Calculated properties

A Sn-on-Se antisite defect (Sn_Se) in orthorhombic SeSn (Pnma) (at the defect's most favorable μ limit) was studied in r²SCAN+rVV10 with HSE06 band edges (remark: further charges may be stable), where its defect formation energy of the +4 charge state for E_F at the valence band edge equals 0.47 eV, its defect formation energy of the +3 charge state for E_F at the valence band edge equals 0.95 eV, its defect formation energy of the +2 charge state for E_F at the valence band edge equals 1.27 eV, its defect formation energy of the +1 charge state for E_F at the valence band edge equals 1.28 eV and its defect formation energy of the -1 charge state for E_F at the valence band edge equals 2.11 eV. Within DFT-PBEsol, I₄InLi₂Na (P2/m) is found to have a static ε_r of 16.3. Within r²SCAN+rVV10, Hg₂MgS₃ (Cmc2₁) (calculated at 300 K) is found to have a median mean free path (MFP) of heat-conducting phonons of 21 nm, a v_median of heat-carrying phonons of 1.3 km s⁻¹ and a median relaxation time of heat-carrying phonons of 13 ps. Within DFT-r2SCAN, GePd₂Si (P2₁/m) is found to have a CIELAB lightness L* of 77, a CIELAB a* (+ red, − green) of -1, a b* coordinate in CIELAB colour space of -2 and a CIELAB chroma C* of 2. SeTeZn₂ (P4̄m2) (uniaxial strain ε = +1.5% along [001]) was studied in DFT-PBEsol, where its energy difference ΔE with respect to the unstrained lattice equals 0.622 meV/atom and its axial stress under uniaxial loading (tensile positive) equals 0.695 GPa. Within DFT-PBEsol, AlMnPt₂ (Cmmm) (remark: not the ground state) is found to have a net spin moment of 1.02 Bohr magnetons per atom. Within DFT-r2SCAN, MgSn₃ (P6₃/mmc) is found to have a Sn 5s partial density of states at the Fermi level per eV per Sn atom of 0.092 and a Sn 5p partial density of states at the Fermi level per eV per Sn atom of 0.45. Within DFT-r2SCAN, BiC₂InTi₄ (P6̄m2) is found to have an absorption cross section per unit volume of a small sphere in water from 400 to 700 nm of 15 μm²/μm³ and an absorption cross section per unit volume of a small sphere in water from 700 to 1350 nm of 5.1 μm²/μm³. Within DFT-HSE06, Si replacing Sn (Si_Sn) in a-O-Sn (33.3 at.% Sn, balance O) (remark: this method failed its lab check; a learned potential made the glass; only 2 of 6 sites gave a value) is found to have a SD of the (0/-2) level above E_V over sites of 0.20 eV. F₆HfNi (R3̄) was studied in r²SCAN+U, where its shortest Hf–F bond length equals 2.00 Å and its shortest Ni–F bond length equals 2.00 Å. F₆K₂NaZn (Fm3̄m) was studied in DFT-HSE06, where its magnitude of the largest Zn magnetic moment within atomic spheres equals 0.31 μ_B and its magnitude of the largest F magnetic moment within atomic spheres equals 0.17 μ_B. Within DFT-HSE06, Li replacing Cd (Li_Cd) in BeCd₂O₃ (Cmc2₁) (remark: further charges may be stable) is found to have a (+1/-1) level relative to the valence band maximum of 0.49 eV and a (+1/-1) level's depth below the conduction band minimum of 1.65 eV.